Calculated properties

- Rh4Sc3 (space group R-3): DFT-r2SCAN principal EFG component V_zz at the Sc site -0.89 ×10²¹ V/m², η_Q(Sc) 0.10, Sc quadrupolar coupling constant C_Q (absolute value) 4.73 MHz, frequency of the uppermost Sc NQR line 1.01 MHz
- MoNb3W4 (space group Cm): PET-MAD-S 1.6 (machine-learned potential) (remark: without LO-TO splitting) top zone-centre optical mode 231 cm^-1
- RbAlThS4 (space group P21/m): r²SCAN+rVV10 energy above hull (E_hull) 51 meV per atom, cohesive energy of the solid 5.15 eV atom⁻¹, density ρ 4.24 g/cm3, ΔH_f (incl. SOC) -1.827 eV atom⁻¹
- Ga4CuPt3Y2 (space group P-4m2): DFT-r2SCAN ε_2^inter(3 eV) 7.7, ε_2^inter(5 eV) 7.7
- Ti2Ge3 (space group C2/m): N12 (remark: doubtful: it includes the strain energy of another functional's geometry) formation energy -0.58 eV atom⁻¹
- Ba4SeTe3 (space group Cmmm): SevenNet-0 (machine-learned potential) (remark: without LO-TO splitting) top zone-centre optical mode 106 cm^-1
- Zn2HgCdSe4 (space group P-42m): Stillinger-Weber (force field) lowest Γ-point phonon frequency excluding acoustic modes (imaginary reported as negative) 81.65 cm^-1
- CoAgTlBr4 (space group I-4): r²SCAN+U+rVV10 shifted to the HSE06 gap n(0) 1.97, optical permittivity ε_opt 3.87, index of refraction at 589 nm 2.04, long-wavelength birefringence 0.121, birefringence at 589 nm 0.141, Abbe's number 19
- Sc2CoNiGa4 (space group Amm2): DFT-r2SCAN mean atomic volume 15.3 Å³ per atom
- CuRu4Nb3 (space group I4/mmm), ε_biax = -2.4% in the (001) plane: DFT-PBEsol mean atomic volume 14.4 Å³ per atom
- GaAl4P5 (space group I-4): PET-OMAD-S+D3(BJ) (machine-learned potential) lowest Γ-point phonon frequency excluding acoustic modes (imaginary reported as negative) 124.3 cm^-1, orientation-averaged phonon thermal conductivity at room temperature 34.35 W/(m·K), lattice thermal conductivity perpendicular to the c axis at room temperature 34.95 W/(m·K), lattice contribution to the c-axis thermal conductivity at room temperature 33.15 W/(m·K), isotopically pure lattice thermal conductivity κ_pure at room temperature, averaged over x, y and z 34.89 W/(m·K)
- Ag5Au2Ge (space group Pbam): DFT-r2SCAN L* 89, CIE 1976 a* coordinate -1, CIE 1976 b* coordinate 5, CIELAB chroma C* 5
- vaterite-type LuBO3 (space group C2/c): DFT-r2SCAN formation energy -3.32 eV atom⁻¹
- InGa2Sb3 (space group Cc), Ni on Ga's site, site 4a at 0.0 0.42 -0.0: r²SCAN+rVV10 with HSE06 band edges number of unpaired electrons in the 0 charge state 1, number of unpaired electrons in the -1 charge state 2
- tetragonal SnF4(001) covered by cubic TaN(100): r²SCAN+rVV10 (remark: this method failed a lab check: work of separation) interfacial work of separation 2.12 J/m2
- Mn2Na3Se4 (space group C2/c): r²SCAN+rVV10 energy separation to the next valence band of the same spin 0.00 eV
- Li3NbO4 (space group Pmn21): DFT-r2SCAN energy above hull (E_hull) 21 meV per atom, cohesive energy of the solid 5.42 eV atom⁻¹, density ρ 3.31 g/cm3
- Hf3Sr2O8 (space group C2/m): Meep, on r²SCAN with the gap of HSE06 zone efficiency of a planar lens at 365 nm 57 %
- Sn3Pd4ScBa2 (space group P-4m2): DFT-r2SCAN width of the hyperbolic frequency range 0.00 eV, mean ε2 over 800–2500 nm (interband only, no Drude term) 32
- Zn3AuLa2Ge4 (space group P-4m2): DFT-r2SCAN closest Zn–Ge contact distance 2.43 Å, closest Au–Ge contact distance 2.63 Å, closest La–Ge contact distance 3.33 Å
- PuCa2NaBr8 (space group P2/m): r²SCAN+rVV10 electron m* at 4° relative to [10−1] 14 m_0, electron m* at 7° relative to [101] 30 m_0
- NiAsTe4 (space group P2/m): r²SCAN+rVV10 ε_2^inter(0.5 eV) 52, ε_2^inter(0.75 eV) 47, ε_2^inter(1 eV) 36, ε_2^inter(1.25 eV) 33, ε_2^inter(1.5 eV) 26, ε_2^inter(2 eV) 18
- Ga4N3P (space group R3m), neutral vacancy on the P sublattice, supercell size: 32 atoms, reference: pure elements: DFT-PBEsol formation energy E_f 0.52 eV
- AlGaTe2 (space group Cmc2_1), neutral vacancy on the Al sublattice, Al-rich: r²SCAN+rVV10 formation energy E_f 1.64 eV